{"compound": "GaPtMo", "space_group": "No. 65", "method": "HSE", "remark": "doubtful: it relaxed to a cell whose proportions differ from the given one's by over 8%", "unit cell volume [Å³]": 181.8, "number of formula units Z": 4}
{"compound": "Sc4Pt2In5", "space_group": "Pbam", "method": "r²SCAN", "unit cell volume (22 atoms) [Å³]": 466.4, "volume per atom [Å³]": 21.20}
{"compound": "Au2C3Se3", "space_group": "P-1", "method": "PET-OMAD-S (machine-learned potential)", "unit cell volume [Å³]": 305.3, "number of atoms in the cell": 16, "volume per atom [Å³]": 19.08}
{"compound": "BiLa4O4I", "space_group": "No. 65", "method": "r²SCAN", "unit cell volume [Å³]": 462.4, "number of formula units Z": 2}
{"compound": "chalcopyrite CuBTe2", "method": "r²SCAN", "unit cell volume [Å³]": 349.6, "number of formula units Z": 4}
{"compound": "Ba2BiTaO6", "space_group": "C2/m", "method": "PET-MAD-S 1.6 (machine-learned potential)", "unit cell volume (Z = 2) [Å³]": 314.8}
{"compound": "ZrTa2C2", "space_group": "Immm", "method": "r²SCAN+rVV10", "unit cell volume [Å³]": 138.5, "number of atoms in the cell": 10}
{"compound": "AlGa2InP4", "space_group": "No. 8", "method": "MACE-MPA-0 (machine-learned potential)", "unit cell volume [Å³]": 356.2, "number of formula units Z": 2}
{"compound": "AgInSi2O6", "space_group": "No. 121", "method": "MACE-MPA-0 (machine-learned potential)", "unit cell volume (Z = 2) [Å³]": 191.2}
{"compound": "PdSc3", "space_group": "No. 63", "method": "GGA-PBEsol", "unit cell volume [Å³]": 334.2, "number of formula units Z": 4}
{"compound": "Sb2Au2Sn", "space_group": "No. 156", "method": "PET-MAD-S 1.6 (machine-learned potential)", "unit cell volume [Å³]": 125.6, "number of formula units Z": 1}
{"compound": "Cu2ReZr2Sc", "space_group": "No. 164", "method": "r²SCAN", "unit cell volume [Å³]": 104.5, "number of formula units Z": 1}
{"compound": "trigonal Se", "method": "PET-OMat-S+D3(BJ) (machine-learned potential)", "unit cell volume [Å³]": 75.91, "number of atoms in the cell": 3}
{"compound": "AlGaN2", "space_group": "P3m1", "method": "SevenNet-l3i5 (machine-learned potential)", "unit cell volume (4 atoms) [Å³]": 44.66}
{"compound": "Ti4Cd3", "space_group": "I4/mmm", "method": "GGA-PBEsol", "unit cell volume [Å³]": 248.8, "number of atoms in the cell": 14}
{"compound": "NiRhCm2O6", "space_group": "P21/c", "method": "r²SCAN+U", "unit cell volume (20 atoms) [Å³]": 236.4, "volume per atom [Å³]": 11.82}
{"compound": "RbBa7Ru16O48", "space_group": "P-31m", "method": "r²SCAN", "unit cell volume [Å³]": 1081, "number of formula units Z": 1}
{"compound": "AlCd2AgSe4", "space_group": "No. 25", "method": "GGA-PBEsol", "remark": "doubtful: it relaxed to a cell whose proportions differ from the given one's by over 8%", "unit cell volume [Å³]": 211.0, "number of atoms in the cell": 8}
{"compound": "Zn4Cu3PdLa2", "space_group": "No. 115", "method": "r²SCAN", "unit cell volume [Å³]": 184.4, "number of atoms in the cell": 10}
{"compound": "AgSbCl6", "space_group": "R-3", "method": "GGA-PBE", "unit cell volume (hexagonal axes, Z = 3) [Å³]": 669.6}
{"compound": "TiFeAsSe2", "space_group": "No. 11", "method": "r²SCAN+rVV10", "unit cell volume (Z = 16) [Å³]": 1500}
{"compound": "V4NiPt2Co", "space_group": "No. 6", "method": "SevenNet-0 (machine-learned potential)", "unit cell volume [Å³]": 105.8, "number of atoms in the cell": 8}
{"compound": "CdAl4As4Se", "space_group": "R3m", "method": "HSE", "unit cell volume (hexagonal axes) [Å³]": 717.9, "number of formula units Z": 3}
{"compound": "PdZrSi", "space_group": "No. 216", "method": "PET-OMAD-S (machine-learned potential)", "unit cell volume [Å³]": 219.4, "number of formula units Z": 4}
{"compound": "half-Heusler NiDySb", "method": "optB88-vdW", "unit cell volume [Å³]": 254.9, "number of formula units Z": 4}
{"compound": "Ti2HfThO8", "space_group": "No. 82", "method": "r²SCAN", "unit cell volume (Z = 2) [Å³]": 283.4}
{"compound": "MgO", "space_group": "Fm-3m", "method": "r²SCAN", "unit cell volume [Å³]": 73.84, "number of formula units Z": 4}
{"compound": "PaNa2Rb2Se4", "space_group": "No. 12", "method": "r²SCAN+rVV10", "unit cell volume (Z = 2) [Å³]": 546.7}
{"compound": "AuCd-type PtMo", "method": "GGA-PBE", "unit cell volume [Å³]": 61.52, "number of atoms in the cell": 4}
{"compound": "Sn3Cu2Sc3", "space_group": "No. 189", "method": "AM05", "unit cell volume (Z = 1) [Å³]": 155.5}
{"compound": "AuSmGe", "space_group": "No. 186", "method": "r²SCAN", "unit cell volume [Å³]": 131.2, "number of atoms in the cell": 6, "volume per atom [Å³]": 21.86}
{"compound": "GaAg2Te3", "space_group": "No. 44", "method": "r²SCAN", "unit cell volume (Z = 2) [Å³]": 368.0, "volume per atom [Å³]": 30.67}